DFT results

T2-V₅SiB₂ | r2SCAN | mean Bader basin volume V_Bader of V 10.0 Å³ | mean Bader basin volume V_Bader of Si 17.4 Å³ | mean Bader basin volume V_Bader of B 10.5 Å³
hexagonal Hf₂AgZn₆ (#191) | r2SCAN | E_f -0.2 eV per atom
orthorhombic RbDyZnTe₃ (#63) | r2SCAN+rVV10 | electron effective mass m* 0.51 m0
tetragonal Li₂GeN₂ (#139) | PBEsol | total (electronic + ionic) dielectric constant 6
hexagonal ordered In₀.₈₇₅Al₀.₁₂₅ (#187) | HISS+SOC | N(E) within ~0.2 eV of EF 0.376 states/eV per atom
orthorhombic Y₂Ge(201) surface (#62) | r2SCAN | work function φ 3.3 eV
BaAu9In2 (R-3m) | r2SCAN | mean interband ε″ (800–2500 nm) 47
rhombohedral Sc₈P₃OS₃ (#166) | r2SCAN | CIELAB lightness L* 62 | color coordinate a* 4 | b* coordinate in CIELAB colour space -1 | C* value in CIELAB color space 4
HfC in contact with CdZnTe₂(001) | r2SCAN | interfacial energy per unit area (γ_int) 1.26 J/m2
orthorhombic K₂CdSiO₄ (#29) | r2SCAN+SOC | spin-orbit-induced spin splitting in the valence band 0.00 meV | conduction-band spin splitting Δc 0.00 meV
monoclinic KH₂N (#11) | r2SCAN+D4 | lowest ω_opt(Γ) (< 0 if imaginary) 79.27 1/cm | mean high-frequency relative permittivity 2.556 | static refractive index n(0) averaged over directions 1.599
NaPaI4 (C2/m) | r2SCAN+rVV10 | absolute difference between majority- and minority-spin VBM energies 2.34 eV | spin splitting between the conduction band edges 0.22 eV
monoclinic Ca₂IrGe₂ (#12) | r2SCAN | unscreened intraband plasma energy 2.87 eV | minimum unscreened ħω_p over polarizations 1.89 eV | lowest volume plasmon energy Ep 15.25 eV | solar absorptance at zero transmittance 54 % | luminous transmittance T_lum for a 10 nm thin film 30 % | hyperbolic bandwidth 0.00 eV
half-Heusler ScPdSb (F-43m) | r2SCAN | one-dimensional r.m.s. amplitude of vibration of scandium atoms at 0 K 0.045 Å | one-dimensional r.m.s. amplitude of vibration of palladium atoms at 0 K 0.037 Å | one-dimensional r.m.s. amplitude of vibration of antimony atoms at 0 K 0.034 Å
cubic AgCu₃Mn₄O₁₂ (#204) | r2SCAN+U | mean Bader basin volume V_Bader of Ag 13.6 Å³ | mean Bader basin volume V_Bader of Cu 8.9 Å³ | mean Bader basin volume V_Bader of Mn 6.6 Å³ | mean Bader basin volume V_Bader of O 10.1 Å³
Cd0.875Sn0.125Se (P63mc), random alloy | r2SCAN+rVV10 (remark: The cell didn't keep the structure that is given, since its atoms moved up to 0.9 Å from their sites, so its values are those of a distorted form) | E_f -0.6 eV per atom